[DFT-r2SCAN] Eu(TeO3)Cl (Pnma, #62): magnetic moment = 1.00 μB/atom
[r²SCAN+rVV10] Cs5NiAs2 (Cmcm, #63): magnetic moment = 0.00 μB/atom
[DFT-r2SCAN] NpSeF (P-6m2, #187): magnetic moment = 0.00 μB/atom
[DFT-PBEsol] MnN2Se2 (P-3m1, #164), +3% biaxial strain in the (0001) plane: magnetic moment = 0.60 μB/atom
[DFT-r2SCAN] Hf8C4N3 (C2/m, #12): magnetic moment = 0.00 μB/atom
[r²SCAN+U+rVV10] Cs2KCrCl6 (Fm-3m, #225): magnetic moment = 0.00 μB/atom
[DFT-r2SCAN] zinc-blende AlP (F-43m): magnetic moment = 0.00 μB/atom
[DFT-r2SCAN] Ti3In2Ga (Cmmm, #65): magnetic moment = 0.00 μB/atom
[r²SCAN+rVV10] FeCN3H6S2 (P21/c): magnetic moment = 0.00 μB/atom
[N12] Mo4Co3Ni3 (P3m1, #156): magnetic moment = 0.48 μB/atom
[DFT-r2SCAN] NbV5Mo2 (I4/mmm, #139): magnetic moment = 0.28 μB/atom
[DFT-r2SCAN] PdPt2Au (R-3m): magnetic moment = 0.20 μB/atom
[WC] B2 NiMn (Pm-3m, #221), +3% uniaxial strain along [111]: magnetic moment = 2.19 μB/atom
[DFT-r2SCAN] Gd2(CN2)NBr (Cmmm): magnetic moment = 0.00 μB/atom
[r²SCANh] rutile titania (P42/mnm, #136): magnetic moment = 0.00 μB/atom
[DFT-r2SCAN] Nd3TcO7 (Amm2, #38) (remark: 4f moments left out): magnetic moment = 0.00 μB/atom
[DFT-r2SCAN] Co6Ge2B (Amm2, #38): magnetic moment = 0.00 μB/atom
[r²SCAN+rVV10] MgBi2 (Pnnm, #58): magnetic moment = 0.00 μB/atom
[r²SCAN+U+rVV10] Na3CuF6 (R-3, #148) (remark: the magnetic order is undecided): magnetic moment = 0.00 μB/atom
[r²SCAN+U] Cu3HfTa3O11 (R-3c, #167): magnetic moment = 0.00 μB/atom
[r²SCAN+U+rVV10] TlTiSbO6 (P312, #149): magnetic moment = 0.00 μB/atom
[DFT-r2SCAN] Li3MgPd2H12 (P-4m2, #115): magnetic moment = 0.00 μB/atom
[DFT-r2SCAN] LaCoSn (P63/mmc, #194): magnetic moment = 0.00 μB/atom
[DFT-r2SCAN] CoGe3 (Cmmm, #65): magnetic moment = 0.00 μB/atom
[DFT-r2SCAN] VIr2 (I41/amd, #141): magnetic moment = 0.14 μB/atom
[DFT-r2SCAN] Co3Ni (Cmmm, #65): magnetic moment = 1.56 μB/atom
[r²SCAN+U] K4ScNp3O12 (C2/m): magnetic moment = 0.10 μB/atom
[r²SCAN+U+rVV10] KCaFeBr5 (C2/c, #15): magnetic moment = 0.00 μB/atom
[DFT-PBEsol] Cr2Ru3Ga (P4/mmm, #123): magnetic moment = 0.51 μB/atom
[revTPSS] skutterudite LaRu4P12: magnetic moment = 0.00 μB/atom
[DFT-r2SCAN] BaSc2Se4 (Fd-3m, #227): magnetic moment = 0.00 μB/atom
[DFT-r2SCAN] Pt2Cu4Zn (C2/m): magnetic moment = 0.00 μB/atom